Computed values

formula, space group, method, result
CaAl2O4, P21/m, r²SCAN, conventional cell volume 150.8 Å³; number of atoms in the cell 14
α-Ta, -, PBEsol, conventional cell volume (2 atoms) 35.33 Å³
LaBiSb, No. 139, r2SCAN+rVV10, conventional cell volume (Z = 4) 385.0 Å³
FeCoPt4Ni4, No. 99, PET-OMat-S (machine-learned potential), conventional cell volume 129.8 Å³; number of atoms in the cell 10
Sr2AgZn4Al3, No. 115, r²SCAN, conventional cell volume 210.3 Å³; number of atoms in the cell 10; volume per atom 21.03 Å³
BaZn2Si2, No. 44, PBEsol, conventional cell volume (Z = 2) 199.1 Å³
wurtzite ZnTe, No. 186, r²SCAN, conventional cell volume (4 atoms) 114.4 Å³
chalcopyrite MgGeAs2, -, PET-OMat-S (machine-learned potential), conventional cell volume (Z = 4) 409.5 Å³; volume per atom 25.59 Å³